formula  symmetry  method  result
GdBiO2Br2  P4mm, #99  r²SCAN+rVV10  electron occupation of the 6p subshell per bismuth atom 1.4; centroid of the occupied Bi 6p PDOS (E_VBM = 0) -3.45 eV; electron occupation of the 2p subshell per oxygen atom 4.9; centroid of the occupied O 2p PDOS (E_VBM = 0) -2.52 eV; electron occupation of the 4p subshell per bromine atom 5.4; centroid of the occupied Br 4p PDOS (E_VBM = 0) -1.56 eV
intermetallic SrCa2Al6  P6/mmm, #191  DFT-r2SCAN  electron occupation of the 3p subshell per aluminum atom 2.6; occupied Al 3p band centre relative to E_F -2.32 eV
Ba2SrBiO6 (barium strontium bismuth oxide)  R-3, #148  DFT-r2SCAN  electron occupation of the 2p subshell per oxygen atom 5.1; occupied O 2p band centre relative to E_F -1.19 eV
K3Tl2S4 (potassium thallium sulfide)  C2/c, #15  r²SCAN+rVV10  electron occupation of the 3p subshell per potassium atom 6.0; occupied K 3p band centre relative to E_F -14.61 eV; electron occupation of the 6s subshell per thallium atom 1.3; occupied Tl 6s band centre relative to E_F -6.83 eV; electron occupation of the 6p subshell per thallium atom 1.4; electron occupation of the 3p subshell per sulfur atom 4.9
NaScS2  R-3m  DFT-r2SCAN  electron occupation of the 3d subshell per scandium atom 1.6; electron occupation of the 3p subshell per sulfur atom 5.0; centroid of the occupied S 3p PDOS (E_VBM = 0) -1.97 eV
intermetallic YPtZn2Al  Imm2, #44  DFT-r2SCAN  electron occupation of the 3p subshell per aluminum atom 2.8; occupied Al 3p band centre relative to E_F -3.42 eV
intermetallic Mg6RhCu2  P-3m1, #164  DFT-r2SCAN  electron occupation of the 4d subshell per rhodium atom 9.0; occupied Rh 4d band centre relative to E_F -2.01 eV; electron occupation of the 3d subshell per copper atom 9.9; occupied Cu 3d band centre relative to E_F -3.10 eV
intermetallic Y2VRu3  P63/mmc, #194  DFT-r2SCAN  electron occupation of the 4d subshell per yttrium atom 2.2; occupied Y 4d band centre relative to E_F -2.09 eV; electron occupation of the 3d subshell per vanadium atom 3.7; occupied V 3d band centre relative to E_F -2.24 eV; electron occupation of the 4d subshell per ruthenium atom 7.4; occupied Ru 4d band centre relative to E_F -2.26 eV
C9H12N4O  P-1  r²SCAN+rVV10  electron occupation of the 2p subshell per nitrogen atom 3.5; centroid of the occupied N 2p PDOS (E_VBM = 0) -5.10 eV
intermetallic La3Mg4Ir4  Immm, #71  DFT-r2SCAN  electron occupation of the 5d subshell per lanthanum atom 2.3; occupied La 5d band centre relative to E_F -2.64 eV; electron occupation of the 4f subshell per lanthanum atom 0.2; occupied La 4f band centre relative to E_F -1.76 eV; electron occupation of the 5d subshell per iridium atom 8.4; occupied Ir 5d band centre relative to E_F -2.12 eV
intermetallic Gd3Os  Pnma, #62  DFT-r2SCAN  electron occupation of the 5d subshell per gadolinium atom 2.1; occupied Gd 5d band centre relative to E_F -1.74 eV; electron occupation of the 4f subshell per gadolinium atom 7.0; occupied Gd 4f band centre relative to E_F -5.21 eV; electron occupation of the 5d subshell per osmium atom 7.2; occupied Os 5d band centre relative to E_F -2.07 eV
C14H6Dy2K2O18  P-1, #2  r²SCAN+rVV10  electron occupation of the 2p subshell per carbon atom 2.3; centroid of the occupied C 2p PDOS (E_VBM = 0) -5.38 eV; electron occupation of the 2p subshell per oxygen atom 4.7; centroid of the occupied O 2p PDOS (E_VBM = 0) -3.18 eV
Y2Pd5Ge2 (yttrium palladium germanide)  P4/mmm, #123  DFT-r2SCAN  electron occupation of the 4d subshell per yttrium atom 1.9; occupied Y 4d band centre relative to E_F -2.86 eV; electron occupation of the 4d subshell per palladium atom 9.3; occupied Pd 4d band centre relative to E_F -3.32 eV; electron occupation of the 4s subshell per germanium atom 1.3; occupied Ge 4s band centre relative to E_F -9.55 eV
C18H22CoN4O16  P-1, #2  r²SCAN+rVV10  electron occupation of the 2p subshell per nitrogen atom 1.8; centroid of the occupied N 2p PDOS (E_VBM = 0) -9.57 eV; electron occupation of the 1s subshell per hydrogen atom 0.5; centroid of the occupied H 1s PDOS (E_VBM = 0) -6.47 eV; electron occupation of the 3d subshell per cobalt atom 7.2; centroid of the occupied Co 3d PDOS (E_VBM = 0) -1.77 eV
orthorhombic PrGaO3  -  DFT-r2SCAN  electron occupation of the 5d subshell per praseodymium atom 1.2; centroid of the occupied Pr 5d PDOS (E_VBM = 0) -2.21 eV; electron occupation of the 4s subshell per gallium atom 0.5; centroid of the occupied Ga 4s PDOS (E_VBM = 0) -5.74 eV; electron occupation of the 4p subshell per gallium atom 0.7; centroid of the occupied Ga 4p PDOS (E_VBM = 0) -3.37 eV
LaRhAs (lanthanum rhodium arsenide)  P63/mmc, #194  DFT-r2SCAN  electron occupation of the 4s subshell per arsenic atom 1.5; occupied As 4s band centre relative to E_F -11.14 eV; electron occupation of the 4p subshell per arsenic atom 3.6; occupied As 4p band centre relative to E_F -3.29 eV
C10H13N5OS  C2, #5  r²SCAN+rVV10  electron occupation of the 2p subshell per nitrogen atom 3.3; centroid of the occupied N 2p PDOS (E_VBM = 0) -6.17 eV; electron occupation of the 3p subshell per sulfur atom 4.4; centroid of the occupied S 3p PDOS (E_VBM = 0) -2.34 eV
Li3MgNi3O8  P1  r²SCAN+U  electron occupation of the 3d subshell per nickel atom 8.0; centroid of the occupied Ni 3d PDOS (E_VBM = 0) -3.96 eV; electron occupation of the 2p subshell per oxygen atom 5.1; centroid of the occupied O 2p PDOS (E_VBM = 0) -3.08 eV
ordered Y2CSe0.5S0.5  P-6m2, #187  DFT-r2SCAN  electron occupation of the 4d subshell per yttrium atom 1.8; electron occupation of the 2p subshell per carbon atom 3.4; centroid of the occupied C 2p PDOS (E_VBM = 0) -1.09 eV; electron occupation of the 4p subshell per selenium atom 4.7; centroid of the occupied Se 4p PDOS (E_VBM = 0) -3.09 eV; electron occupation of the 3p subshell per sulfur atom 4.8
Gd(SO4)Cl  P21/c, #14  DFT-r2SCAN  electron occupation of the 5d subshell per gadolinium atom 1.2; centroid of the occupied Gd 5d PDOS (E_VBM = 0) -4.02 eV; electron occupation of the 4f subshell per gadolinium atom 7.1; centroid of the occupied Gd 4f PDOS (E_VBM = 0) -3.61 eV; electron occupation of the 3p subshell per sulfur atom 1.2; centroid of the occupied S 3p PDOS (E_VBM = 0) -7.05 eV
intermetallic SrNiRuGa2  I-4m2, #119  DFT-r2SCAN  electron occupation of the 3d subshell per nickel atom 8.9; occupied Ni 3d band centre relative to E_F -1.69 eV; electron occupation of the 4d subshell per ruthenium atom 7.6; occupied Ru 4d band centre relative to E_F -2.02 eV; electron occupation of the 4s subshell per gallium atom 1.3; occupied Ga 4s band centre relative to E_F -6.65 eV
ScPdPtCu  I-4m2  DFT-r2SCAN  electron occupation of the 3d subshell per copper atom 9.8; occupied Cu 3d band centre relative to E_F -2.57 eV
Li4Zn2F9 (lithium zinc fluoride)  P-3c1, #165  DFT-r2SCAN  electron occupation of the 3d subshell per zinc atom 9.8; occupied Zn 3d band centre relative to E_F -3.65 eV; electron occupation of the 2p subshell per fluorine atom 5.7; occupied F 2p band centre relative to E_F -1.96 eV
intermetallic MgZr2Au6  C2/m, #12  DFT-r2SCAN  electron occupation of the 4d subshell per zirconium atom 3.2; occupied Zr 4d band centre relative to E_F -2.80 eV; electron occupation of the 5d subshell per gold atom 9.6; occupied Au 5d band centre relative to E_F -5.00 eV
TaWB (tantalum tungsten boride)  Cmcm, #63  DFT-r2SCAN  electron occupation of the 5d subshell per tantalum atom 3.9; occupied Ta 5d band centre relative to E_F -3.55 eV; electron occupation of the 5d subshell per tungsten atom 4.9; occupied W 5d band centre relative to E_F -2.99 eV; electron occupation of the 2p subshell per boron atom 2.6; occupied B 2p band centre relative to E_F -4.99 eV
InOF  Pbcm, #57  DFT-r2SCAN  electron occupation of the 2p subshell per fluorine atom 5.6; centroid of the occupied F 2p PDOS (E_VBM = 0) -3.63 eV
La2HfPt3Ge4 (lanthanum hafnium platinum germanide)  P-4m2, #115  DFT-r2SCAN  electron occupation of the 5d subshell per platinum atom 8.9; occupied Pt 5d band centre relative to E_F -3.85 eV; electron occupation of the 4s subshell per germanium atom 1.4; occupied Ge 4s band centre relative to E_F -8.95 eV; electron occupation of the 4p subshell per germanium atom 2.9; occupied Ge 4p band centre relative to E_F -3.34 eV
MgPd2Zn3  C2/c  DFT-r2SCAN  electron occupation of the 4d subshell per palladium atom 9.6; occupied Pd 4d band centre relative to E_F -3.23 eV; electron occupation of the 3d subshell per zinc atom 10; occupied Zn 3d band centre relative to E_F -7.60 eV
LaTiPO  P4/nmm, #129  DFT-r2SCAN  electron occupation of the 3p subshell per phosphorus atom 4.0; occupied P 3p band centre relative to E_F -3.38 eV; electron occupation of the 2p subshell per oxygen atom 4.7; occupied O 2p band centre relative to E_F -4.43 eV
La2Co2In  Pbam  DFT-r2SCAN  electron occupation of the 5s subshell per indium atom 1.2; occupied In 5s band centre relative to E_F -5.44 eV; electron occupation of the 5p subshell per indium atom 2.2; occupied In 5p band centre relative to E_F -1.59 eV
CrSn(PO4)2  P21/m  r²SCAN+U  electron occupation of the 3p subshell per phosphorus atom 1.0; centroid of the occupied P 3p PDOS (E_VBM = 0) -7.98 eV; electron occupation of the 2p subshell per oxygen atom 5.0; centroid of the occupied O 2p PDOS (E_VBM = 0) -5.77 eV
ordered AuIn0.5Ga0.5O3  C2/c, #15  DFT-r2SCAN  electron occupation of the 4s subshell per gallium atom 0.5; centroid of the occupied Ga 4s PDOS (E_VBM = 0) -6.43 eV; electron occupation of the 4p subshell per gallium atom 0.7; centroid of the occupied Ga 4p PDOS (E_VBM = 0) -4.42 eV; electron occupation of the 2p subshell per oxygen atom 4.9; centroid of the occupied O 2p PDOS (E_VBM = 0) -3.40 eV